Computed values

Ba6RhAu2Zn (R3, rhombohedral)
functional: DFT-r2SCAN
calculated band gap with SOC: 0.00 eV

MgMoN2 (P63/mmc)
functional: r2SCAN with spin–orbit coupling
remark: The undoped crystal's own electrons and holes change the coefficient by 10 μV/K or more up to 10¹⁸ per cm³ at 900 K, and the second set's often at heavier doping and lower temperature too. Those values hang on the gap, and on giving electrons and holes the same relaxation time. r2SCAN usually makes a gap too narrow. HSE06 gives these bands a gap of 1.24 eV
intrinsic electrical conductivity divided by the relaxation time at 600 K: 0.0028 ×10¹⁸ per Ω m s
intrinsic electrical conductivity divided by the relaxation time at 900 K: 0.069 ×10¹⁸ per Ω m s

TiW3N4 (P-6m2, hexagonal)
functional: HSEsol
density of states within about 0.2 eV of the Fermi energy: 0.277 states/eV per atom

HfV2N3 (P21/m, monoclinic)
functional: MACE-MPA-0 (machine-learned potential)
bulk modulus B: 198 GPa

Ce2Te7O17Br2 (P2/c, monoclinic)
functional: r2SCAN with spin–orbit coupling
spin splitting of the valence band: 0.00 meV
spin-splitting parameter α of the valence band: 0.00 eV Å
conduction-band spin splitting: 0.00 meV
k-linear conduction-band spin-splitting coefficient: 0.00 eV Å

K2TiOs3O12 (C2)
functional: DFT-HSE06
calculated Eg (direct): 0.93 eV

Zr2NiAu3Al2 (P3m1, trigonal)
functional: DFT-HSE06
C33: 276.2 GPa
C44: 62.09 GPa
isotropic Poisson ratio (VRH): 0.311

Ag2CdSnS4 (Pc), electrons
functional: r2SCAN with spin–orbit coupling
max. power factor/τ (T = 300 K): 1.5 ×10¹⁰ W/(m K² s)
max. power factor/τ (T = 600 K): 4.0 ×10¹⁰ W/(m K² s)
max. power factor/τ (T = 900 K): 7.2 ×10¹⁰ W/(m K² s)

MgBeGe2P4 (I-4, tetragonal), (001) in-plane biaxial strain of -3.6%
functional: r2SCANh
calculated VBM–CBM gap: 1.77 eV

Rb6I5Br (C2/m)
functional: DFT-r2SCAN
Eg (r2SCAN, no SOC): 4.52 eV

C10H8N4O14SYb2 (C2/c)
functional: r2SCAN+rVV10
E_hull: 93 meV/atom
energy of cohesion: 5.30 eV atom⁻¹
mass density: 3.14 g/cm^3
spin-orbit-corrected formation energy per atom: -1.138 eV atom⁻¹

Cs3Pb2PaO6 (P-3m1, trigonal)
functional: DFT-r2SCAN
Cs 5p electron count per atom (filled states): 5.9
centre of gravity of the occupied Cs 5p states with respect to the top of the valence band: -7.33 eV
Pb 6s electron count per atom (filled states): 1.6
centre of gravity of the occupied Pb 6s states with respect to the top of the valence band: -6.17 eV
Pb 6p electron count per atom (filled states): 1.4
centre of gravity of the occupied Pb 6p states with respect to the top of the valence band: -2.11 eV

BaPaUO6 (P-31c)
functional: DFT-r2SCAN
E_hull: 69 meV/atom
energy of cohesion: 7.04 eV atom⁻¹
mass density: 7.03 g/cm^3
spin-orbit-corrected formation energy per atom: -3.633 eV atom⁻¹

KErTe2 (R-3m, rhombohedral)
functional: LDA+U+SOC
remark: doubtful: the run may have ended in a false, metastable or unconverged electronic or spin state
density of states within about 0.2 eV of the Fermi energy: 0.651 states/eV per atom
highest spin moment of any atom: 2.802 μ_B
maximum on-site orbital magnetic moment (absolute value): 5.344 μ_B

disilicon hexabromide (C2/m, monoclinic)
functional: r2SCAN+rVV10
E_hull: 5 meV/atom
energy of cohesion: 3.14 eV atom⁻¹
mass density: 3.36 g/cm^3

Y4MgSe7 (Cm, monoclinic), hole transport
functional: HSE06 with spin–orbit coupling
max. power factor/τ (T = 300 K): 4.1 ×10¹⁰ W/(m K² s)
max. power factor/τ (T = 600 K): 10 ×10¹⁰ W/(m K² s)
max. power factor/τ (T = 900 K): 18 ×10¹⁰ W/(m K² s)

KPrO2 (R-3m)
functional: DFT-r2SCAN
single-crystal elastic constant C11: 176 GPa
single-crystal elastic constant C12: 54.2 GPa
single-crystal elastic constant C13: 33.1 GPa
single-crystal elastic constant C33: 107 GPa
single-crystal elastic constant C44: 29.1 GPa
single-crystal elastic constant C14: 1.1 GPa

Pt2Ge (10-10) on top of Ca3PN (110)
functional: r2SCAN+rVV10
shortest nearest-neighbor distance across the interface: 1.86 Å
interfacial dipole energy: 3.18 eV

PtAu2 (C2/m, monoclinic), uniaxial strain ε = +2.4% along [100]
functional: HSEsol
calculated VBM–CBM gap: 0.00 eV

LaRhIrGe2 (P4/nmm)
functional: DFT-r2SCAN
interband contribution to ε2 at 0.5 eV: 38
interband contribution to ε2 at 0.75 eV: 39
interband contribution to ε2 at 1 eV: 48
interband contribution to ε2 at 1.25 eV: 37
interband contribution to ε2 at 1.5 eV: 23
interband contribution to ε2 at 2 eV: 14

Ba2In4Ga3Al (P-4m2, tetragonal)
functional: DFT-r2SCAN
bulk resistivity times mean free path along the axis where the product is largest: 65.4 ×10⁻¹⁶ Ω m²

MnRhTiO6 (P-31c, trigonal)
functional: r2SCAN+U
shear modulus of elasticity: 121 GPa
elastic modulus (E): 307 GPa
Poisson's ratio ν: 0.27
mass density: 5.67 g/cm^3
bulk modulus under hydrostatic loading: 217 GPa
universal anisotropy index (5G_V/GR + KV/KR − 6): 0.41

BaYCuTe2S (Cmcm, orthorhombic)
functional: r2SCAN+rVV10
shear modulus of elasticity: 32.1 GPa
elastic modulus (E): 79.6 GPa
Poisson's ratio ν: 0.24
mass density: 5.79 g/cm^3
bulk modulus under hydrostatic loading: 50.8 GPa
universal anisotropy index (5G_V/GR + KV/KR − 6): 0.24

SrAu2O2 (I41/amd, tetragonal)
functional: DFT-r2SCAN
electron effective mass: 0.16 mₑ